When tetragonal Fe2Pb2OS2F2 [I4/mmm, tetragonal] is calculated with DFT-LDA (remark: another spin order may be lower), the net magnetic moment is 7.20 μB/formula unit. When Li2SrSnS4 [I-42m] is calculated with r2SCAN meta-GGA, the net magnetic moment is 0.00 μB/formula unit. We ran r2SCAN meta-GGA on monoclinic Cu2SiO5 [P21, monoclinic] and found that its net magnetic moment is 0.00 μB/formula unit. We ran r2SCAN meta-GGA on LiGdMgN2 [P2/m] (remark: the magnetic order is undecided) and found that its net magnetic moment is 7.0 μB/formula unit.